Simulation summary

Crystal & Space group & Theory & Remark & Result \\
\hline
Ti2CuSn & #194 & r2SCAN meta-GGA & - & volume of the unit cell (24 atoms) 409.9 Å³ \\
calcium monotelluride & #216 & r2SCAN meta-GGA & - & unit-cell volume (8 atoms) 354.8 Å³ \\
Ba3Ca2O5 & P-3m1 & r2SCAN meta-GGA & - & unit-cell volume (10 atoms) 177.3 Å³; volume per atom 17.73 Å³ \\
In2ClBr & Amm2 & DFT (PBEsol) & - & unit cell volume 231.3 Å³; number of formula units Z 2; volume per atom 28.91 Å³ \\
Nb3AgHg & Fmm2 & DFT (PBEsol) & - & unit cell volume (Z = 4) 356.2 Å³ \\
PuAl & #123 & r2SCAN meta-GGA & - & unit cell volume (2 atoms) 43.68 Å³ \\
URh5Al2 & #139 & DFT (PBEsol) & - & volume of the conventional unit cell 230.5 Å³; number of formula units Z 2 \\
ordered Na0.5Li0.5S & #194 & DFT (PBEsol) & - & volume of the conventional unit cell (8 atoms) 152.6 Å³ \\
In4Ga2P3As3 & #156 & vdW-DF3-opt2 & - & cell volume (Z = 1) 306.6 Å³ \\
Ti4CSb2P & P-3m1 & rVV10 & - & cell volume V 135.0 Å³; number of formula units Z 1 \\
PbSi5C6 & P3m1 & DFT (PBEsol) & - & cell volume V (Z = 1) 138.3 Å³; volume per atom 11.52 Å³ \\
Y2CTe & #194 & r2SCAN meta-GGA & - & conventional cell volume 179.6 Å³; number of atoms in the cell 8 \\
Ta7Ni & #139 & PET-OMat-S (machine-learned potential) & - & unit cell volume (Z = 2) 278.5 Å³ \\
In2BAs2Sb & #119 & MACE-MPA-0 (machine-learned potential) & doubtful: it relaxed to a cell whose proportions differ from the given one's by over 8% & conventional cell volume 303.3 Å³; number of atoms in the cell 12 \\
YCuAg3Zn2 & #42 & GAM & - & unit cell volume 527.0 Å³; number of atoms in the cell 28 \\
HgCd2O3 & R-3m & r2SCAN meta-GGA & - & unit cell volume (hexagonal axes, 18 atoms) 271.6 Å³ \\